1. orthorhombic Ba₂GeSb₂P₂ (No. 24): r2SCANh conventional cell volume (Z = 4) 891.0 Å³, volume per atom 31.82 Å³
2. Fe4TeSe3S4 (Cm): PET-OMat-S (machine-learned potential) conventional cell volume 382.1 Å³, number of formula units Z 2
3. monoclinic Nb₂O₅ (No. 8): PBEsol conventional cell volume 817.0 Å³, number of atoms in the cell 56, volume per atom 14.59 Å³
4. Lu2ScNbO7 (Cm): r²SCAN conventional cell volume (22 atoms) 336.6 Å³